| Crystal | Symmetry | Theory | Result |
|---|---|---|---|
| cubic Tl2SiF6 (thallium hexafluorosilicate) | Fm-3m | r²SCAN | cell volume V (Z = 4) 601.6 Å³ |
| rhombohedral In6GaAs2Sb5 | R3m | MACE-MPA-0 (machine-learned potential) | conventional cell volume (hexagonal axes, Z = 3) 1405 Å³; volume per atom 33.46 Å³ |
| BaSrHfPbO6 | F-43m | r²SCAN | volume of the unit cell (40 atoms) 590.6 Å³ |
| orthorhombic barium germanide Ba2Ge | Pnma | r²SCAN | unit-cell volume 468.5 Å³; number of atoms in the cell 12 |
| rhombohedral nickel cobalt tantalum oxide Ni2CoTaO6 | R3 | GGA-PBEsol | unit cell volume (hexagonal axes) 298.6 Å³; number of formula units Z 3 |
| MgZnSi2P3N | P1 | SevenNet-l3i5 (machine-learned potential) | unit cell volume (16 atoms) 282.0 Å³ |
| tetragonal rubidium gold fluoride Rb2AuF4 | P4/mmm | r²SCAN | unit cell volume (Z = 1) 151.2 Å³; volume per atom 21.60 Å³ |
| monoclinic Pb(VO)2(PO4)2 | P21/c | r2SCAN+U | cell volume V 757.2 Å³; number of formula units Z 4 |
| MgCu9Sb2 | R-3m | r²SCAN | unit cell volume (hexagonal axes) 526.3 Å³; number of atoms in the cell 36 |
| tetragonal yttrium indium nitride YInN2 | P4/nmm | PET-MAD-S 1.6+D3(BJ) (machine-learned potential) | unit-cell volume (8 atoms) 108.3 Å³; volume per atom 13.53 Å³ |
| tetragonal NbMoPt6Zn4 intermetallic | I4/mmm | PET-MAD-S 1.6 (machine-learned potential) | unit cell volume 353.4 Å³; number of formula units Z 2 |
| cubic sodium palladium hydride NaPd7H2 | Fm-3m | r²SCAN | unit-cell volume (Z = 4) 506.8 Å³; volume per atom 12.67 Å³ |
| orthorhombic niobium tungsten molybdenum silicide NbWMoSi6 | Fmm2 | GGA-PBEsol | cell volume V (Z = 4) 492.5 Å³ |
| rhombohedral MgTiO3 (magnesium titanate) | R-3c | rigid-ion Morse (force field) | cell volume (hexagonal axes, 30 atoms) 310.3 Å³ |
| orthorhombic zirconium titanium carbide ZrTi2C3 | Immm | GGA-PBEsol | unit cell volume 130.8 Å³; number of formula units Z 2; volume per atom 10.90 Å³ |
| orthorhombic NiPd5 intermetallic | Cmmm | PET-OMat-S (machine-learned potential) | volume of the conventional unit cell 175.7 Å³; number of formula units Z 2 |
| cubic SrCu5 intermetallic | F-43m | optB88-vdW | unit cell volume 385.9 Å³; number of formula units Z 4 |
| rhombohedral CdZnSeTe | R3m | revPBE+D3(BJ) | unit cell volume (hexagonal axes) 335.7 Å³; number of formula units Z 3; volume per atom 27.98 Å³ |
| monoclinic Zr4Fe4AlGa intermetallic | C2/m | r²SCAN | unit cell volume 320.6 Å³; number of formula units Z 2 |
| tetragonal GaCrAsO6 | P42nm | r2SCAN+U | cell volume (Z = 2) 170.1 Å³ |
| Sc2YN3 | Cmcm | PET-OMat-S (machine-learned potential) | volume of the unit cell 303.9 Å³; number of formula units Z 4; volume per atom 12.66 Å³ |
| monoclinic gallium vanadium oxide Ga4V2O9 | C2/m | HSE06 | unit cell volume 644.4 Å³; number of atoms in the cell 60; volume per atom 10.74 Å³ |
| wurtzite zinc oxide | - | PET-OMat-S+D3(BJ) (machine-learned potential) | volume of the unit cell (4 atoms) 48.53 Å³ |
| orthorhombic Ta3O7F | Cmmm | r²SCAN | conventional cell volume 265.1 Å³; number of atoms in the cell 22 |
| tetragonal gadolinium nickel phosphide GdNiP | I41md | r²SCAN | unit cell volume (Z = 4) 206.2 Å³ |
| ReFeCo | P3m1 | GGA-PBEsol | unit cell volume (3 atoms) 36.33 Å³ |
| tetragonal Fe4Co3Ni intermetallic | P4/mmm | GGA-PBE | volume of the unit cell (8 atoms) 92.08 Å³; volume per atom 11.51 Å³ |
| trigonal Sc2Pd3Ga intermetallic | P-3m1 | r²SCAN | cell volume V (12 atoms) 199.0 Å³ |
| cubic ZnTe (zinc telluride) | F-43m | PBE+U+D3(BJ) | conventional cell volume (8 atoms) 226.7 Å³; volume per atom 28.33 Å³ |
| LuRhH6 | R-3m | HSE06 | unit-cell volume (hexagonal axes) 189.0 Å³; number of atoms in the cell 24; volume per atom 7.874 Å³ |
| monoclinic zinc mercury selenide ZnHg3Se4 | Cm | r²SCAN | conventional cell volume 443.1 Å³; number of formula units Z 2 |
| hexagonal LaCoCu intermetallic | P-6m2 | GGA-PBE | unit-cell volume 60.15 Å³; number of atoms in the cell 3 |